r2SCAN meta-GGA run on Ba3Zn4Al2 intermetallic (space group #12) finished: E_f = -0.25 eV per atom
r2SCAN + SOC run on thallium calcium manganese chloride (TlCaMnCl5) (space group #15) finished: magnetocrystalline anisotropy constant = 0.022 MJ/m³, MAE = 0.031 meV per magnetic atom
r2SCAN+U+rVV10 run on cesium potassium manganese bromide (CsKMnBr4) (space group #11) finished: net spin moment = 0.00 μB/atom
r2SCAN+U run on cesium calcium plutonium bromide (CsCaPuBr6) (space group #163) finished: modulus of the Pu atomic spin moment with SO coupling = 4.65 μ_B, net spin moment μS from a spin-orbit calculation = 4.86 μB per formula unit
r2SCAN with HSE06 band edges run on Sr2AlNbO6 (space group Fm-3m), interstitial H, in the growth that favours it most finished: defect formation energy of the +1 charge state for EF at the valence band edge = -1.04 eV, defect formation energy of the 0 charge state for EF at the valence band edge = 2.66 eV, defect formation energy of the -1 charge state for EF at the valence band edge = 6.55 eV
r2SCAN meta-GGA run on Hf6Nb2WIn3 intermetallic (space group #65) (remark: without LO-TO splitting) finished: highest-frequency Γ mode without LO–TO splitting = 195 cm⁻¹
SCAN run on Rh5Sn3 intermetallic (space group #65) finished: average DOS within approximately ±0.2 eV of the Fermi level = 0.508 states/eV per atom
GW (G0W0 from r2SCAN) run on Rb2H2S (space group #15), constrained to the K2H2S lattice finished: computed energy gap = 5.57 eV